DFT results

tetragonal Ag₅Zr [P4/mmm]
functional: EAM (force field)
cell volume V: 109.2 Å³
number of formula units Z: 1
volume per atom: 18.20 Å³

CaHfSiO5 [C2/c]
functional: LDA
cell volume V: 387.2 Å³
number of atoms in the cell: 32
volume per atom: 12.10 Å³

tetragonal CuZr₄Sc [P4/mmm]
functional: GGA-PBEsol
cell volume V (Z = 1): 123.4 Å³

monoclinic SnMgNa₂Te₄ [C2]
functional: r2SCAN+rVV10
cell volume V: 522.9 Å³
number of formula units Z: 2
volume per atom: 32.68 Å³

α-Mn₂O₃ [Pbca]
functional: GGA-PBEsol
cell volume V (80 atoms): 825.6 Å³

HfZrNb2O8 [Pmm2]
functional: PET-OMat-S (machine-learned potential)
cell volume V (12 atoms): 134.3 Å³

Pd2CuIn [P4/mmm]
functional: PET-OMAD-S (machine-learned potential)
cell volume V (4 atoms): 59.82 Å³
volume per atom: 14.96 Å³

orthorhombic Cu₂Si₂S₃O₃ [Pmm2]
functional: r2SCAN+D3(BJ)
cell volume V: 158.3 Å³
number of atoms in the cell: 10

Zn6SSe2Te3 [Aem2]
functional: GGA-PBEsol
cell volume V (48 atoms): 1175 Å³
volume per atom: 24.48 Å³

hexagonal Nb₂TaNa₃O₆ [P6̄m2]
functional: r²SCAN
cell volume V (12 atoms): 130.7 Å³
volume per atom: 10.89 Å³

orthorhombic ReO₃Br [Pmn2₁]
functional: r2SCAN+rVV10
cell volume V: 200.4 Å³
number of formula units Z: 2

rhombohedral Sc₂SbS [R3̄m]
functional: PET-OMat-S (machine-learned potential)
cell volume V (hexagonal axes): 256.4 Å³
number of formula units Z: 3

monoclinic ordered Hf₀.₂₅Ti₀.₂₅Zr₀.₅Se₂ [C2]
functional: rev-vdW-DF2
cell volume V (24 atoms): 580.3 Å³
volume per atom: 24.18 Å³

cubic Co₄PdPt [F4̄3m]
functional: HSE
remark: doubtful: the run may have ended in a false, metastable or unconverged electronic or spin state
cell volume V (Z = 4): 315.2 Å³

Tb2Ni12Ge7 [P-6]
functional: r²SCAN
cell volume V (Z = 1): 283.5 Å³

rhombohedral BaGe₂NbN₅ [R3m]
functional: r2SCAN+rVV10
cell volume V (hexagonal axes, 54 atoms): 724.1 Å³
volume per atom: 13.41 Å³